First-principles data

Task: estimate the PET-OMat-S (machine-learned potential) result for Ru4Co2NiAl7 in C2/m, no. 12.
Answer: Hill-averaged shear modulus GH 109.8 GPa, VRH-averaged elastic modulus E 275.3 GPa, Poisson's ratio (Voigt–Reuss–Hill average) 0.253, polycrystalline longitudinal elastic wave velocity vl 6.829 km s⁻¹, transverse acoustic velocity vT in polycrystalline form 3.926 km s⁻¹ and elastic-constant Debye temperature TD 554.8 K

Task: estimate the MACE-MPA-0 (machine-learned potential) result for Mg2Cd4S3Se3 in Cm, no. 8.
Answer: Hill-averaged shear modulus GH 30.44 GPa, VRH-averaged elastic modulus E 78.44 GPa, Poisson's ratio (Voigt–Reuss–Hill average) 0.288, polycrystalline longitudinal elastic wave velocity vl 4.359 km s⁻¹, transverse acoustic velocity vT in polycrystalline form 2.377 km s⁻¹ and elastic-constant Debye temperature TD 284.5 K